Computed values

Formula	Space group	System	Theory	Best power factor with electrons, as a mean over directions, by a model fitted to full matrix elements [μW/(cm K²)]
MgZnS2 (magnesium zinc sulfide)	Pna2_1, no. 33	carriers: electrons	a model fitted to full electron-phonon transport (PBEsol, on bands fitted to HSE06's)	3.7